Computed values

## Ti2Ge (P63/mmc)
hybrid DFT (HSE06) results
unit cell volume (Z = 2): 92.57 Å³

## Cs<sub>4</sub>GaNbBr<sub>12</sub> (R-3m, rhombohedral)
optB88-vdW results
unit cell volume (hexagonal axes, 54 atoms): 1865 Å³

## RuReCl<sub>6</sub> (P-31m, trigonal)
DFT (r2SCAN) results
unit cell volume (8 atoms): 203.8 Å³

## Pb<sub>5</sub>SSe<sub>4</sub> (Immm, orthorhombic)
BLYP results
unit cell volume: 639.3 Å³
number of formula units Z: 2

## Ti<sub>3</sub>GaAl<sub>2</sub> (Cmmm, orthorhombic)
DFT (PBEsol) results
unit cell volume (12 atoms): 186.3 Å³

## Ag2TlNbO4 (I-42m)
SCAN results
remark: doubtful: it relaxed to a cell whose proportions differ from the given one's by over 8%
unit cell volume: 265.8 Å³
number of atoms in the cell: 16

## La2PtO4 (I4/mmm)
DFT (r2SCAN) results
unit cell volume (Z = 2): 212.3 Å³

## ZrIrAgAl (F-43m, cubic)
mBEEF results
unit cell volume (Z = 4): 264.1 Å³

## cubic manganese hexafluorozirconate (Fm-3m, cubic)
r2SCAN+U results
unit cell volume: 561.3 Å³
number of formula units Z: 4
volume per atom: 17.54 Å³

## Sn<sub>5</sub>GeSi<sub>4</sub> (Imm2, orthorhombic)
AM05 results
unit cell volume (20 atoms): 549.2 Å³
volume per atom: 27.46 Å³

## SrPd4B (Pnma)
DFT (r2SCAN) results
unit cell volume (24 atoms): 400.8 Å³

## RbLiS (P4/nmm, tetragonal)
DFT (r2SCAN) results
unit cell volume: 141.4 Å³
number of atoms in the cell: 6